At the HSE06 + SOC level, holes in ordered LiTa0.25Nb0.75O3 (R3, no. 146) shows a maximum S²σ/τ at room temperature of 16 ×10¹⁰ W/(m K² s), a maximum S²σ/τ at 600 K of 28 ×10¹⁰ W/(m K² s) and a maximum S²σ/τ at 900 K of 30 ×10¹⁰ W/(m K² s).

According to HSE06 + SOC, holes in YAlS3 (Pnma) has a maximum power factor per unit relaxation time (PF/τ) for Seebeck magnitudes ≥ 100 μV/K at room temperature of 5.7 ×10¹⁰ W/(m K² s).

According to r2SCAN + SOC, electrons in Nb3TeI7 (P3m1, no. 156) (remark: The undoped crystal's own electrons and holes change the coefficient by 10 μV/K or more up to 10¹⁸ per cm³ at 600 K and up to 10¹⁹ at 900 K, and the second set's often at heavier doping and lower temperature too. Those values hang on the gap, and on giving electrons and holes the same relaxation time. r2SCAN usually makes a gap too narrow. HSE06 gives these bands a gap of 1.08 eV) has a maximum S²σ/τ at room temperature of 6.2 ×10¹⁰ W/(m K² s), a maximum S²σ/τ at 600 K of 12 ×10¹⁰ W/(m K² s) and a maximum S²σ/τ at 900 K of 13 ×10¹⁰ W/(m K² s).

At the r2SCAN + SOC level, holes in Sr2P2Se6 (P2_1/c, no. 14) shows a maximum S²σ/τ at room temperature of 8.7 ×10¹⁰ W/(m K² s), a maximum S²σ/τ at 600 K of 14 ×10¹⁰ W/(m K² s) and a maximum S²σ/τ at 900 K of 15 ×10¹⁰ W/(m K² s).

At the HSE06 + SOC level, holes in Bi2MgBa2 (Cmc2_1, no. 36) shows a maximum S²σ/τ at room temperature of 4.6 ×10¹⁰ W/(m K² s), a maximum S²σ/τ at 600 K of 13 ×10¹⁰ W/(m K² s) and a maximum S²σ/τ at 900 K of 19 ×10¹⁰ W/(m K² s).

According to hybrid DFT (HSE06), electrons in PdDySb (P6_3mc, no. 186) has a maximum S²σ/τ at room temperature of 9.2 ×10¹⁰ W/(m K² s), a maximum S²σ/τ at 600 K of 24 ×10¹⁰ W/(m K² s) and a maximum S²σ/τ at 900 K of 33 ×10¹⁰ W/(m K² s).

At the r2SCAN + SOC level, electrons in SnGeS2 (Pmc21) (remark: The undoped crystal's own electrons and holes change the coefficient by 10 μV/K or more up to 10¹⁸ per cm³ at 900 K, and the second set's often at heavier doping and lower temperature too. Those values hang on the gap, and on giving electrons and holes the same relaxation time. r2SCAN usually makes a gap too narrow. HSE06 gives these bands a gap of 1.28 eV) shows a maximum S²σ/τ at room temperature of 10 ×10¹⁰ W/(m K² s), a maximum S²σ/τ at 600 K of 35 ×10¹⁰ W/(m K² s) and a maximum S²σ/τ at 900 K of 66 ×10¹⁰ W/(m K² s).

According to r2SCAN + SOC, electrons in hafnium trisulfide (Cmcm, no. 63) has a maximum S²σ/τ at room temperature of 9.3 ×10¹⁰ W/(m K² s), a maximum S²σ/τ at 600 K of 30 ×10¹⁰ W/(m K² s) and a maximum S²σ/τ at 900 K of 60 ×10¹⁰ W/(m K² s).

At the r2SCAN + SOC level, electrons in Ba3SiS5 (I4/mcm) shows a maximum power factor per unit relaxation time (PF/τ) for Seebeck magnitudes ≥ 100 μV/K at room temperature of 5.7 ×10¹⁰ W/(m K² s).

At the HSE06 + SOC level, electrons in SnCa3F2 (Cmcm, no. 63) shows a maximum S²σ/τ at room temperature of 14 ×10¹⁰ W/(m K² s), a maximum S²σ/τ at 600 K of 39 ×10¹⁰ W/(m K² s) and a maximum S²σ/τ at 900 K of 62 ×10¹⁰ W/(m K² s).

According to HSE06 + SOC, holes in yttrium fluoride (P-3c1, no. 165) has a maximum S²σ/τ at room temperature of 6.8 ×10¹⁰ W/(m K² s), a maximum S²σ/τ at 600 K of 14 ×10¹⁰ W/(m K² s) and a maximum S²σ/τ at 900 K of 15 ×10¹⁰ W/(m K² s).

According to r2SCAN + SOC, holes in Ba2Zr7O16 (R-3) has a maximum S²σ/τ at room temperature of 6.2 ×10¹⁰ W/(m K² s) and a maximum S²σ/τ at 600 K of 15 ×10¹⁰ W/(m K² s).